First-principles data

r2SCAN+U+rVV10 gives W4PCl11 in P1, triclinic a me* at 9° from c of 1.0 m_0 and an effective mass of electrons at an angle of 9° to [1−10] of 3.0 m_0.
B3LYP+SOC gives MgHgTe2 in P-4m2, tetragonal (ε_biax = -0.5% in the (001) plane) a mean atomic volume of 35.9 A^3/atom.
GLLB-SC predicts that CaSn2Te3 in P-3m1, trigonal (ε_biax = +2% in the (0001) plane) has a me* of 0.20 m_0.
r2SCAN+rVV10 predicts that LaAuI in P-3m1, trigonal has a net magnetization of 0.00 μ_B/atom.
HSEsol predicts that AuGaCl4 in P-1, triclinic has a theoretical band gap of 3.83 eV.
r²SCAN predicts that Cs2S5O16 in P2_1, monoclinic has a K/G of 2.32, a compressional wave velocity of 2.69 km s⁻¹, a speed of sound (transverse waves) of 1.41 km s⁻¹, an average sound speed v_avg of 1.58 km s⁻¹, a Debye temperature (ΘD) of 184 K and a minimum lattice thermal conductivity κ_min of 0.47 W m⁻¹ K⁻¹.
r2SCAN+U predicts that Rb2TlV2F7 in I4/mmm, tetragonal has a formation energy relative to the convex hull of 31 meV per atom, a calculated density of 5.22 g/cm^3 and a formation energy E_f calculated with spin–orbit coupling (SOC) of -2.841 eV per atom.
r²SCAN gives W3P in I-42m, tetragonal an average Bader volume per W atom of 14.7 Å³ and an average Bader volume per P atom of 14.1 Å³.